Computed values

Crystal  Space group  System  Theory  Remark  Result
YF3  P63/m  F vacancy  r2SCAN with HSE06 band edges  -  ZPL position for hole capture by a center of charge 0 7.31 eV; Franck–Condon shift for hole capture at charge 0 1.89 eV; average phonon energy ⟨ħω⟩ for hole trapping at a defect of charge 0 40 meV; lower limit on the Huang–Rhys factor for hole capture by a center of charge 0 47.6; classical nonradiative hole-trapping barrier (defect charge 0 before capture) 3.89 eV; photoluminescence peak energy for radiative recombination of a valence-band hole with the defect in charge state 0 5.42 eV
Ga1 Pd1 Zr1  No. 62  -  DFT-r2SCAN  -  Fermi-level density of states 0.40 per eV per atom
HfMn4Al8  I4/mmm  -  DFT-r2SCAN  -  interband contribution to ε_2 at 0.5 eV 79; interband contribution to ε_2 at 0.75 eV 53; interband contribution to ε_2 at 1 eV 35; interband contribution to ε_2 at 1.25 eV 28; interband contribution to ε_2 at 1.5 eV 22; interband contribution to ε_2 at 2 eV 16
HfTi5C6  C2/m  -  DFT-r2SCAN  -  ρ × λ (worst axis) 25.8 ×10⁻¹⁶ Ω m²
Ba2 Bi1 Ca2 O1 Sb1  No. 107  -  r2SCAN + spin-orbit coupling  The undoped crystal's own electrons and holes change the coefficient by 10 μV/K or more up to 10¹⁹ per cm³ at 600 K and up to 10¹⁹ at 900 K, and the second set's often at heavier doping and lower temperature too. Those values hang on the gap, and on giving electrons and holes the same relaxation time. r2SCAN usually makes a gap too narrow. HSE06 gives these bands a gap of 0.39 eV  600 K thermoelectric power (TEP) without doping -5 uV/K; 900 K thermoelectric power (TEP) without doping -8 uV/K
Cr1 Ir2 Rh6  No. 12  iridium-193 Mössbauer spectra  DFT-r2SCAN  -  Ir IS vs. Ir metal 0.76 mm/s
Nb12MnAl3  Pmmm  -  r2SCAN + spin-orbit coupling  -  magnetocrystalline anisotropy energy 0.057 meV per magnetic atom
Br3 F1 H2 In2  No. 156  -  PET-MAD-S 1.6+D3(BJ) (machine-learned potential)  -  C11 52.62 GPa; C12 101.4 GPa; C13 10.78 GPa; C33 33.86 GPa; C44 5.15 GPa
Nb2 P1 Ti1  No. 63  -  DFT-r2SCAN  -  Ti 3d projected DOS at the Fermi level (states/eV per Ti atom) 0.76; Nb 4d projected DOS at the Fermi level (states/eV per Nb atom) 0.55; P 3p projected DOS at the Fermi level (states/eV per P atom) 0.056
Cr4 La11 N20 Th1  No. 75  -  DFT-PBEsol  -  calculated VBM–CBM gap 0.00 eV
V4SiSe4S4  F-43m  -  r2SCAN+U and PBEsol+U  -  highest thickness-shear piezoelectric coupling K² 0.4 %; maximum e_31,f 0.16 C/m²; energy-harvesting figure of merit FOM_max 0.22 GPa
Al2 O5 Zr1  No. 63  -  GW (G₀W₀@r2SCAN)  -  calculated E_g (direct) 7.325 eV
cementite-type triiron boride  -  -  DFT-r2SCAN  -  plasma frequency ω_p 3.02 eV; Fermi velocity v_F (rms) 2.82 ×10⁵ m/s; bulk resistivity × electron mean free path 17.0 ×10⁻¹⁶ Ω m²; minimum plasma frequency 2.57 eV; maximum plasma energy ħω_p 3.41 eV; best-axis ρλ 14.0 ×10⁻¹⁶ Ω m²
Ag1 Al1 S4 Zn2  No. 121  Hᵢ  r2SCAN with HSE06 band edges  -  ZPL position for hole capture by a center of charge -1 1.60 eV; Franck–Condon shift for hole capture at charge -1 0.83 eV; classical nonradiative hole-trapping barrier (defect charge -1 before capture) 0.18 eV; photoluminescence peak energy for radiative recombination of a valence-band hole with the defect in charge state -1 0.77 eV
β-silicon nitride  -  V_Si–P_Si  DFT-HSE06  the host may rearrange around P_Si–v_Si(+1); P_Si–v_Si can rearrange into a lower defect; v_Si can rearrange into a lower defect  binding energy for Fermi energy at the valence band edge (energy released on pairing) 0.59 eV
ordered Cd₀.₈Hg₀.₂S₀.₈Se₀.₂  No. 44  -  PET-MAD-S 1.6 (machine-learned potential)  -  polycrystalline shear modulus in the Voigt-Reuss-Hill approximation 14.38 GPa; VRH Young's modulus 39.81 GPa; VRH Poisson's ratio 0.384; longitudinal sound velocity v_l (polycrystalline) 3.749 km/s; polycrystalline transverse sound velocity 1.627 km/s; θ_D from elastic constants 184.2 K